First-principles data

C20H10Br2N2 (space group C2/c)
functional: r2SCAN+rVV10
cell volume (136 atoms): 1474 Å³

SrInAlTe4 (space group P4/nbm)
functional: r2SCAN+rVV10
cell volume (Z = 2): 487.1 Å³
volume per atom: 34.79 Å³

NaTlSSe (space group I212121)
functional: r2SCAN
cell volume: 477.1 Å³
number of atoms in the cell: 16

AgCrSe2 (space group P-3m1)
functional: r2SCAN
cell volume (Z = 1): 79.36 Å³

TaRh6B3 (space group P63mc)
functional: r2SCAN
cell volume: 240.0 Å³
number of atoms in the cell: 20

MoB (space group P-6m2)
functional: r2SCAN
cell volume (Z = 1): 22.72 Å³

BiSbTe (space group Pnma)
functional: r2SCAN
cell volume: 415.9 Å³
number of atoms in the cell: 12

Ca2ScAsS2 (space group I4/mmm)
functional: r2SCAN
cell volume: 265.7 Å³
number of atoms in the cell: 12

TaNbSb2 (space group Imm2)
functional: PBEsol
cell volume: 165.4 Å³
number of formula units Z: 2

Y2B3C2 (space group Cmmm)
functional: r2SCAN
cell volume: 169.4 Å³
number of formula units Z: 2

LaClF2 (space group Cmcm)
functional: r2SCAN
cell volume (16 atoms): 300.0 Å³
volume per atom: 18.75 Å³

SnSi (space group F-43m)
functional: revPBE
cell volume: 226.6 Å³
number of formula units Z: 4
volume per atom: 28.32 Å³

hexagonal Pd2Ge (space group P-62m)
functional: vdW-DF2
cell volume (9 atoms): 155.2 Å³

rock-salt TaC (space group Fm-3m)
functional: rVV10
cell volume (8 atoms): 91.83 Å³

TaGaSeCl4 (space group C2)
functional: optB88-vdW
cell volume: 360.4 Å³
number of formula units Z: 2

CdSn4Te5 (space group R-3m)
functional: r2SCAN+rVV10
cell volume (hexagonal axes, 30 atoms): 924.9 Å³

AgBiNCl (space group R3m)
functional: LDA
cell volume (hexagonal axes, 12 atoms): 223.1 Å³

Lu2IrGe2 (space group C2/m)
functional: r2SCAN
cell volume: 390.6 Å³
number of atoms in the cell: 20
volume per atom: 19.53 Å³

RbAuBi2 (space group Cmcm)
functional: r2SCAN+rVV10
cell volume: 555.0 Å³
number of formula units Z: 4
volume per atom: 34.69 Å³

LaIn2BiTeS3 (space group Pm)
functional: r2SCAN+SOC
cell volume (Z = 1): 241.3 Å³

Rb2HfCl2I4 (space group C2/m)
functional: MS0
cell volume (18 atoms): 709.7 Å³

NiGa3V4O16 (space group P-1)
functional: r2SCAN+U
cell volume: 273.1 Å³
number of atoms in the cell: 24

Ag4Cu (space group C2/c)
functional: EAM (force field)
cell volume (Z = 4): 325.0 Å³

Hf3TiSn4O12 (space group Pm)
functional: r2SCANh
cell volume: 277.4 Å³
number of formula units Z: 1